* Y2GaSb (Cmcm, orthorhombic): r2SCAN+rVV10 average imaginary part of the interband relative permittivity (800–2500 nm) 15
* Ni2PdF6 (P-31m): r2SCAN+U Pugh's ductility index (B/G) 2.84, longitudinal sound velocity 5.45 km/s, transverse sound velocity 2.67 km/s, mean sound velocity vm 3.00 km/s, Debye temperature (ΘD) 390 K, glass limit of κ_lat 1.1 W/(m K)
* La3YIr8 (R3m, rhombohedral): r2SCAN Im ε_inter at ħω = 0.5 eV 89, Im ε_inter at ħω = 0.75 eV 70, Im ε_inter at ħω = 1 eV 58, Im ε_inter at ħω = 1.25 eV 57, Im ε_inter at ħω = 1.5 eV 54, Im ε_inter at ħω = 2 eV 27
* Pb2Sn2SeTe3 (R-3m, rhombohedral): LDA (remark: doubtful: it includes the strain energy of another functional's geometry) ΔEf -0.33 eV/atom